First-principles data

* MgCd3Te4 [I-42m]: r2SCAN+rVV10 with HSE06 band edges p-type limit of EF − EV 0.02 eV, n-type doping limit (E_CBM − EF) -0.07 eV
* tetragonal ZnBa2N2 [I4/mmm]: r2SCAN with HSE06 band edges p-type limit of EF − EV 0.94 eV, n-type doping limit (E_CBM − EF) -0.86 eV
* rock-salt ScN [Fm-3m]: r2SCAN with HSE06 band edges p-type limit of EF − EV -0.39 eV, n-type doping limit (E_CBM − EF) -2.50 eV
* monoclinic ordered AgGaTe0.5S1.5 [C2]: r2SCAN with HSE06 band edges p-type limit of EF − EV 0.19 eV, n-type doping limit (E_CBM − EF) 0.55 eV
* monoclinic Mo4BiCs5O16 [C2/c]: r2SCAN with HSE06 band edges p-type limit of EF − EV 1.63 eV, n-type doping limit (E_CBM − EF) 1.48 eV